{"compound": "Ga3AsS3", "space_group": "Cm, no. 8", "method": "r²SCAN", "shortest Ga–S distance [Å]": 2.20, "shortest Ga–As distance [Å]": 2.42}
{"compound": "SrB2Se6", "space_group": "Cmc21, no. 36", "method": "r2SCAN+rVV10", "shortest B–Se distance [Å]": 2.02, "shortest Sr–Se distance [Å]": 3.16}
{"compound": "TlNpO4", "space_group": "C2/c", "method": "r²SCAN", "shortest Np–O distance [Å]": 1.84, "shortest Tl–O distance [Å]": 2.68}
{"compound": "C13H13NO2", "space_group": "P-1, no. 2", "method": "r2SCAN+rVV10", "shortest C–H distance [Å]": 1.08, "shortest C–O distance [Å]": 1.21, "shortest C–N distance [Å]": 1.33, "first-neighbor distance r(C–C) [Å]": 1.35}
{"compound": "C8H12Cl2N4Zn", "space_group": "P-1, no. 2", "method": "r2SCAN+rVV10", "shortest N–H distance [Å]": 1.02, "shortest C–H distance [Å]": 1.09, "shortest C–N distance [Å]": 1.28, "shortest Zn–N distance [Å]": 2.10, "shortest Zn–Cl distance [Å]": 2.29}
{"compound": "MnCr(PO4)2", "space_group": "P21/m, no. 11", "method": "r2SCAN+U", "shortest P–O distance [Å]": 1.50, "shortest Mn–O distance [Å]": 1.84, "shortest Cr–O distance [Å]": 1.94}
{"compound": "LaAu2In2", "space_group": "I4/mmm, no. 139", "method": "r²SCAN", "first-neighbor distance r(Au–Au) [Å]": 2.70, "shortest Au–In distance [Å]": 2.82, "shortest La–Au distance [Å]": 3.39}
{"compound": "ordered K0.5Li0.5PuCl4", "space_group": "P2/m, no. 10", "method": "r2SCAN+rVV10", "shortest Li–Cl distance [Å]": 2.55, "shortest Pu–Cl distance [Å]": 2.66, "shortest K–Cl distance [Å]": 3.00}
{"compound": "cubic CsSnI3", "space_group": "Pm-3m", "method": "r2SCAN+rVV10", "shortest Sn–I distance [Å]": 3.08, "shortest Cs–I distance [Å]": 4.35}
{"compound": "ScCm(BO3)2", "space_group": "R-3", "method": "r²SCAN", "shortest B–O distance [Å]": 1.38, "shortest Sc–O distance [Å]": 2.11, "closest curium–oxygen separation [Å]": 2.39}
{"compound": "Y3MgPt12", "space_group": "P4/mmm, no. 123", "method": "r²SCAN", "shortest Mg–Pt distance [Å]": 2.77, "first-neighbor distance r(Pt–Pt) [Å]": 2.77, "shortest Y–Pt distance [Å]": 2.87}
{"compound": "Ba2Pt4ZnSb3", "space_group": "P-4m2, no. 115", "method": "r²SCAN", "shortest Pt–Sb distance [Å]": 2.66, "shortest Pt–Zn distance [Å]": 2.66, "shortest Ba–Zn distance [Å]": 3.51}